Calculated properties

We ran r²SCAN+rVV10 with HSE06 band edges on a Si vacancy in monoclinic Tl4SiS4 (space group Cc) (remark: further charges may be stable) and found that its charge-state transition level (+2/0) referenced to the VBM is 0.73 eV, its charge-state transition level (+2/0) under the CBM is 1.72 eV, its charge-state transition level (0/-2) referenced to the VBM is 1.09 eV, its charge-state transition level (0/-2) under the CBM is 1.36 eV, its charge-state transition level (-2/-4) referenced to the VBM is 1.55 eV and its charge-state transition level (-2/-4) under the CBM is 0.89 eV.
When Sr on Hf's site next to Sr on Hf's site in HfZrO4 (space group Pc) (an ordered alloy) is calculated with PBE0 (remark: the host may rearrange around Sr_Hf–Sr_Hf(0)), the charge-state transition level (0/-2) referenced to the VBM is 1.79 eV.